Simulation summary

Hf$_4$TiS$_{10}$ (C2/m, No. 12), sheet, 1 layer; PET-OMAD-S+D3(BJ) (machine-learned potential); energy of cleavage 0.68 J/m2
HfSnSe4 (C2/m), sheet, 1 layer; PET-MAD-S 1.6+D3(BJ) (machine-learned potential); energy of cleavage 0.31 J/m2
α-SnS, sheet, 1 layer; rVV10; energy of cleavage 0.54 J/m2
HfSn4S10 (C2/m), sheet, 2 layers; r²SCAN+rVV10 (remark: doubtful: it includes the strain energy of another functional's geometry); energy of cleavage 0.50 J/m2
4H-SnS$_2$ (P6$_3$mc, No. 186), sheet, 4 layers; PBE+D3(BJ); energy of cleavage 0.33 J/m2
BiSbTe$_3$ (R3m, No. 160), sheet, 2 layers; PBE+D3(BJ); energy of cleavage 0.47 J/m2
HfSeTe (P3m1, No. 156), sheet, 1 layer; PBE+D3(BJ); energy of cleavage 0.46 J/m2
ZrTe$_2$ (P$\bar{3}$m1, No. 164), sheet, 4 layers; PBE+D3(BJ); energy of cleavage 0.62 J/m2
FeOCl-type TiNI, sheet, 1 layer; PBE+D3(BJ); energy of cleavage 0.32 J/m2
1T-PtSe2 (P-3m1), sheet, 2 layers; PBE+D3(BJ); energy of cleavage 0.72 J/m2
HgSnSe$_3$ (P3m1, No. 156), sheet, 3 layers; PBE+D3(BJ); energy of cleavage 0.43 J/m2
Sb$_2$Te$_3$ (Pnma, No. 62), sheet, 1 layer; PET-OMat-S+D3(BJ) (machine-learned potential); energy of cleavage 0.43 J/m2
BiSb3Te6 (Cm), sheet, 2 layers; PET-OMAD-S+D3(BJ) (machine-learned potential); energy of cleavage 0.79 J/m2
SnGeS2Se2 (P2/m), sheet, 2 layers; PBE+D3(BJ); energy of cleavage 0.37 J/m2
Sn$_2$S$_3$Se (Cm, No. 8), sheet, 3 layers; r²SCAN+D3(BJ); energy of cleavage 0.30 J/m2
2H-MoTe$_2$ (P6$_3$/mmc, No. 194), sheet, 3 layers; DFT-LDA; energy of cleavage 0.25 J/m2
Sb$_4$Se$_3$Te$_3$ (Pm, No. 6), sheet, 2 layers; PBE+D3(BJ); energy of cleavage 0.55 J/m2
BaSnPCl (R3m), sheet, 1 layer; optB88-vdW; energy of cleavage 0.33 J/m2
Mo$_3$SSe$_4$Te (Cm, No. 8), sheet, 2 layers; PET-OMat-S+D3(BJ) (machine-learned potential); energy of cleavage 0.57 J/m2
LiOH (P4/nmm, No. 129), sheet, 2 layers; SevenNet-l3i5+D3(BJ) (machine-learned potential); energy of cleavage 0.46 J/m2
YBi$_2$SbS$_6$ (Cm, No. 8), sheet, 2 layers; PET-OMat-S+D3(BJ) (machine-learned potential); energy of cleavage 0.32 J/m2
Cd$_2$AsI (P3m1, No. 156), sheet, 3 layers; PET-OMAD-S+D3(BJ) (machine-learned potential); energy of cleavage 0.40 J/m2
GaTe (R3m), sheet, 3 layers; r²SCAN+D3(BJ) (remark: doubtful: it includes the strain energy of another functional's geometry); energy of cleavage 0.24 J/m2
MnZnPCl (R3m), sheet, 3 layers; PBE+D3(BJ) (remark: not the ground state); energy of cleavage 0.32 J/m2